First-principles data

Compound  Symmetry  Functional  E<sub>exf</sub> per unit area [meV Å⁻²]  Exfoliation energy without dispersion correction [meV Å⁻²]
monoclinic As<sub>2</sub>TeSe<sub>6</sub>  C2/m  r2SCAN+D4  20.2  7.41